Na₂TlGdCl₆ [P2₁, No. 4] by r2SCAN -> unit cell volume (20 atoms) 548.4 Å³